{"compound": "Ca-Y-Pt-Ga compound CaYPtGa", "space_group": "Amm2", "method": "DFT (r2SCAN)", "interband contribution to ε_2 at 0.5 eV": 51, "interband contribution to ε_2 at 0.75 eV": 52, "interband contribution to ε_2 at 1 eV": 41, "interband contribution to ε_2 at 1.25 eV": 35, "interband contribution to ε_2 at 1.5 eV": 29, "interband contribution to ε_2 at 2 eV": 12}
{"compound": "Ni-Ir compound NiIr3", "space_group": "I4/mmm", "method": "DFT (r2SCAN)", "interband contribution to ε_2 at 3 eV": 19, "interband contribution to ε_2 at 5 eV": 6.7}
{"compound": "Zr-Ti-Ru compound ZrTi4Ru5", "space_group": "P4/mmm", "method": "DFT (r2SCAN)", "interband contribution to ε_2 at 3 eV": 27, "interband contribution to ε_2 at 5 eV": 15}
{"compound": "Ti4Pd5Zn", "space_group": "P4/mmm", "method": "DFT (r2SCAN)", "interband contribution to ε_2 at 3 eV": 13, "interband contribution to ε_2 at 5 eV": 9.7}
{"compound": "Hf-Ti-Zn compound HfTi2Zn3", "space_group": "P-3m1", "method": "DFT (r2SCAN)", "interband contribution to ε_2 at 3 eV": 15, "interband contribution to ε_2 at 5 eV": 7.7}
{"compound": "RbPTeSe3", "space_group": "C2/m", "method": "r²SCAN+rVV10", "interband contribution to ε_2 at 3 eV": 8.8, "interband contribution to ε_2 at 5 eV": 4.1}
{"compound": "In5Ga2Sn5", "space_group": "C2/m", "method": "DFT (r2SCAN)", "interband contribution to ε_2 at 0.5 eV": 228, "interband contribution to ε_2 at 0.75 eV": 117, "interband contribution to ε_2 at 1 eV": 76, "interband contribution to ε_2 at 1.25 eV": 51, "interband contribution to ε_2 at 1.5 eV": 36, "interband contribution to ε_2 at 2 eV": 20}
{"compound": "Co3TeO8", "space_group": "R-3m", "method": "r²SCAN+U+rVV10", "interband contribution to ε_2 at 3 eV": 2.3, "interband contribution to ε_2 at 5 eV": 5.6}
{"compound": "V-Mo-Fe compound V3MoFe2", "space_group": "P4/mmm", "method": "DFT (r2SCAN)", "interband contribution to ε_2 at 0.5 eV": 53, "interband contribution to ε_2 at 0.75 eV": 39, "interband contribution to ε_2 at 1 eV": 39, "interband contribution to ε_2 at 1.25 eV": 33, "interband contribution to ε_2 at 1.5 eV": 27, "interband contribution to ε_2 at 2 eV": 28}
{"compound": "Pt-Zn-In compound Pt2ZnIn2", "space_group": "P-3m1", "method": "DFT (r2SCAN)", "interband contribution to ε_2 at 3 eV": 15, "interband contribution to ε_2 at 5 eV": 7.1}
{"compound": "Mg-In-Bi compound Mg2In2Bi3", "space_group": "P-1", "method": "r²SCAN+rVV10", "interband contribution to ε_2 at 3 eV": 15, "interband contribution to ε_2 at 5 eV": 5.5}
{"compound": "Au-Zn-In compound Au12Zn3In", "space_group": "P4/mmm", "method": "DFT (r2SCAN)", "interband contribution to ε_2 at 3 eV": 9.5, "interband contribution to ε_2 at 5 eV": 4.9}
{"compound": "CrMnRuSi (chromium manganese ruthenium silicide)", "space_group": "F-43m", "method": "DFT (r2SCAN)", "interband contribution to ε_2 at 3 eV": 18, "interband contribution to ε_2 at 5 eV": 10}
{"compound": "Ba-La-Pd-Sn compound BaLaPd2Sn4", "space_group": "Amm2", "method": "DFT (r2SCAN)", "interband contribution to ε_2 at 0.5 eV": 44, "interband contribution to ε_2 at 0.75 eV": 27, "interband contribution to ε_2 at 1 eV": 18, "interband contribution to ε_2 at 1.25 eV": 15, "interband contribution to ε_2 at 1.5 eV": 15, "interband contribution to ε_2 at 2 eV": 14}
{"compound": "YPd3AuB (yttrium palladium gold boride)", "space_group": "P6/mmm", "method": "DFT (r2SCAN)", "interband contribution to ε_2 at 3 eV": 10, "interband contribution to ε_2 at 5 eV": 6.4}
{"compound": "Sr-Cu-In compound SrCuIn6", "space_group": "P4/mmm", "method": "DFT (r2SCAN)", "interband contribution to ε_2 at 0.5 eV": 92, "interband contribution to ε_2 at 0.75 eV": 46, "interband contribution to ε_2 at 1 eV": 39, "interband contribution to ε_2 at 1.25 eV": 32, "interband contribution to ε_2 at 1.5 eV": 31, "interband contribution to ε_2 at 2 eV": 24}
{"compound": "TiVN2 (titanium vanadium nitride)", "space_group": "P4/mmm", "method": "DFT (r2SCAN)", "interband contribution to ε_2 at 0.5 eV": 16, "interband contribution to ε_2 at 0.75 eV": 20, "interband contribution to ε_2 at 1 eV": 25, "interband contribution to ε_2 at 1.25 eV": 39, "interband contribution to ε_2 at 1.5 eV": 50, "interband contribution to ε_2 at 2 eV": 17}
{"compound": "Co4AlSe8", "space_group": "F-43m", "method": "DFT (r2SCAN)", "interband contribution to ε_2 at 0.5 eV": 30, "interband contribution to ε_2 at 0.75 eV": 6.5, "interband contribution to ε_2 at 1 eV": 8.8, "interband contribution to ε_2 at 1.25 eV": 15, "interband contribution to ε_2 at 1.5 eV": 16, "interband contribution to ε_2 at 2 eV": 14}
{"compound": "Sr-Mg-Ag-Ga compound SrMgAgGa2", "space_group": "Imm2", "method": "DFT (r2SCAN)", "interband contribution to ε_2 at 3 eV": 12, "interband contribution to ε_2 at 5 eV": 4.0}
{"compound": "La5In", "space_group": "Cmmm", "method": "DFT (r2SCAN)", "interband contribution to ε_2 at 3 eV": 7.7, "interband contribution to ε_2 at 5 eV": 4.7}
{"compound": "Y6Rh2AsTe3", "space_group": "C2/m", "method": "r²SCAN+rVV10", "interband contribution to ε_2 at 0.5 eV": 34, "interband contribution to ε_2 at 0.75 eV": 19, "interband contribution to ε_2 at 1 eV": 10, "interband contribution to ε_2 at 1.25 eV": 3.8, "interband contribution to ε_2 at 1.5 eV": 1.5, "interband contribution to ε_2 at 2 eV": 9.1}
{"compound": "BaCo2GeP", "space_group": "I4mm", "method": "DFT (r2SCAN)", "interband contribution to ε_2 at 0.5 eV": 31, "interband contribution to ε_2 at 0.75 eV": 24, "interband contribution to ε_2 at 1 eV": 22, "interband contribution to ε_2 at 1.25 eV": 21, "interband contribution to ε_2 at 1.5 eV": 20, "interband contribution to ε_2 at 2 eV": 12}
{"compound": "Ti3Ni", "space_group": "Cmcm", "method": "DFT (r2SCAN)", "interband contribution to ε_2 at 0.5 eV": 78, "interband contribution to ε_2 at 0.75 eV": 58, "interband contribution to ε_2 at 1 eV": 45, "interband contribution to ε_2 at 1.25 eV": 41, "interband contribution to ε_2 at 1.5 eV": 35, "interband contribution to ε_2 at 2 eV": 21}
{"compound": "Ta-Nb-Fe compound TaNbFe2", "space_group": "P4/mmm", "method": "DFT (r2SCAN)", "interband contribution to ε_2 at 3 eV": 21, "interband contribution to ε_2 at 5 eV": 14}